Calculated properties

With DFT-HSE06, we obtain for chalcopyrite zinc tin phosphide a HSE06 conduction-band complexity factor of 0.9, a smallest principal electron effective mass (HSE06) of 0.12 m₀, a largest principal electron effective mass (HSE06) of 0.12 m₀, a minimum vertical separation between the two lowest conduction bands near the CBM (HSE06) of 0.25 eV, an assured n-type complexity factor calculated with the HSE06 hybrid functional of 0.9 and an assured HSE06 electron DOS effective mass of 0.11 m₀.